First-principles data

Task: estimate the r2SCAN + SOC result for mobile electrons in BaSrMgAsP (Cmc21).
Answer: highest power factor over relaxation time (300 K) 3.9 ×10¹⁰ W/(m K² s), highest power factor over relaxation time (600 K) 14 ×10¹⁰ W/(m K² s) and highest power factor over relaxation time (900 K) 29 ×10¹⁰ W/(m K² s)

Q: What does r2SCAN+rVV10 give for Ca2AuBi (P4/mmm)?
A: The quadrupole coupling size (Bi) is 350 MHz and the highest NQR line (Bi) is 58.3 MHz.